Ba2Ir2Si2B (C2/m)
functional: r2SCAN
remark: metallic, and in good metals electrons carry most of the heat
bulk over shear modulus: 1.86
longitudinal sound speed: 3.89 km/s
transverse sound speed: 2.18 km/s
mean sound speed: 2.42 km/s
Debye temperature: 254 K
minimum lattice thermal conductivity: 0.57 W/(m K)

MgZnGeO₄ (No. 91)
functional: r2SCAN
hole mass (in the ab plane): 1.6 m_e
hole mass (along c): 31 m_e

GaGeS (No. 166)
functional: r2SCAN + spin-orbit coupling
remark: The undoped crystal's own electrons and holes change the coefficient by 10 μV/K or more up to 10¹⁸ per cm³ at 600 K and up to 10¹⁹ at 900 K, and the second set's often at heavier doping and lower temperature too. Those values, of which some even have their sign reversed, hang on the gap, and on giving electrons and holes the same relaxation time. r2SCAN usually makes a gap too narrow. HSE06 gives these bands a gap of 0.67 eV
undoped conductivity over relaxation time (a, 300 K): 0.0028 ×10¹⁸ per Ω m s
undoped conductivity over relaxation time (a, 600 K): 0.15 ×10¹⁸ per Ω m s
undoped conductivity over relaxation time (a, 900 K): 0.73 ×10¹⁸ per Ω m s
undoped conductivity over relaxation time (c, 300 K): 0.0014 ×10¹⁸ per Ω m s
undoped conductivity over relaxation time (c, 600 K): 0.075 ×10¹⁸ per Ω m s
undoped conductivity over relaxation time (c, 900 K): 0.32 ×10¹⁸ per Ω m s

Mn₄RhS₈ (No. 12), start: HSE06
functional: spin-polarised G0W0@HSE06 (with PBEsol+U's spin-orbit coupling added)
splitting of the conduction edge between the spins by G0W0 from HSE06 with spin-orbit coupling: 0.00 eV
margin from the conduction edge up to the lowest empty d level by G0W0 from HSE06 with spin-orbit coupling: 0.00 eV

tin monoxide (SnO) (No. 29), p-type carriers
functional: r2SCAN + spin-orbit coupling
highest power factor over relaxation time (300 K): 7.6 ×10¹⁰ W/(m K² s)
highest power factor over relaxation time (600 K): 19 ×10¹⁰ W/(m K² s)
highest power factor over relaxation time (900 K): 32 ×10¹⁰ W/(m K² s)

hexagonal Laves phase LaOs₂
functional: vdW-DF3-opt2
net magnetic moment: 0.0 μB/atom

NbOBrI2 (C2/m)
functional: MN12-SX
remark: doubtful: the run may have ended in a false, metastable or unconverged electronic or spin state
calculated widest gap near the Fermi level: 1.405 eV
calculated gap between filled and empty levels: 1.405 eV

Tb₃CuSnS₇ (No. 173), Ni incorporated on the Sn sublattice, at the allowed chemical potentials that minimize its formation energy
functional: r2SCAN with HSE06 band edges
remark: further charges may be stable
formation energy with Fermi level in mid gap: 1.70 eV